PBE run on Ge4ScTa (space group F222) finished: cell volume = 413.5 Å³, number of atoms in the cell = 24
PET-OMat-S (machine-learned potential) run on LaFe2C2 (space group I4/mmm) finished: cell volume V = 123.8 Å³, number of atoms in the cell = 10
SevenNet-l3i5 (machine-learned potential) run on ordered LuGa0.5Al0.5O3 (space group Cm) finished: unit cell volume = 240.6 Å³, number of atoms in the cell = 20
LDA run on FeIrNiPt (space group P2/m) (remark: not the ground state) finished: conventional cell volume = 50.71 Å³, number of formula units Z = 1, volume per atom = 12.68 Å³
PET-OMat-S (machine-learned potential) run on NbSiC2 (space group R3m) finished: unit-cell volume (hexagonal axes) = 149.6 Å³, number of formula units Z = 3
PET-OMat-S (machine-learned potential) run on CrMo2 (space group I4/mmm) finished: volume of the conventional unit cell (Z = 2) = 86.65 Å³
r2SCAN run on C2NiSc2 (space group Cmcm) finished: volume of the unit cell (20 atoms) = 243.8 Å³
r2SCAN+U run on BiCoO(PO4) (space group P21/c) finished: unit-cell volume (32 atoms) = 410.9 Å³